Computed values

Within r²SCAN+U, RbAlCrF6 (Imma) is found to have a volume of 14.3 Å³ per atom.